{"formula": "Cd2EuP2", "sg": "P-3m1", "xc": "PBEsol", "unit-cell volume (Z = 1) [Å³]": 109.5}
{"formula": "ilmenite-type ZnSnO3", "sg": "R-3", "xc": "PBEsol", "unit-cell volume (hexagonal axes) [Å³]": 342.2, "number of formula units Z": 6}
{"formula": "PdNi3Si2", "sg": "P-6m2", "xc": "r2SCAN", "unit-cell volume (Z = 1) [Å³]": 70.13}
{"formula": "TaW2Mo", "sg": "P4mm", "xc": "r2SCAN", "unit-cell volume (4 atoms) [Å³]": 65.08, "volume per atom [Å³]": 16.27}
{"formula": "Be13Zr", "sg": "Fm-3c", "xc": "r2SCAN", "unit-cell volume (Z = 8) [Å³]": 997.9}
{"formula": "InZnRhIr", "sg": "P-43m", "xc": "PBEsol", "unit-cell volume [Å³]": 236.8, "number of atoms in the cell": 16}
{"formula": "HgCd3SeTe3", "sg": "R3m", "xc": "PET-OMAD-S (machine-learned potential)", "unit-cell volume (hexagonal axes) [Å³]": 786.8, "number of formula units Z": 3, "volume per atom [Å³]": 32.78}
{"formula": "Pb2AsVO6", "sg": "P4/mmm", "xc": "PET-OMat-S (machine-learned potential)", "unit-cell volume (10 atoms) [Å³]": 124.5}
{"formula": "In3O4I", "sg": "P4/mmm", "xc": "PBEsol", "unit-cell volume (Z = 1) [Å³]": 132.2, "volume per atom [Å³]": 16.53}
{"formula": "CuAsTe", "sg": "Pnma", "xc": "r2SCAN", "unit-cell volume [Å³]": 296.2, "number of atoms in the cell": 12}
{"formula": "Al3Ni2RhHf3", "sg": "P-62m", "xc": "HSE06", "unit-cell volume [Å³]": 144.2, "number of formula units Z": 1}
{"formula": "Bi3NdO4Cl4", "sg": "Pmm2", "xc": "HSE06", "unit-cell volume (12 atoms) [Å³]": 235.1}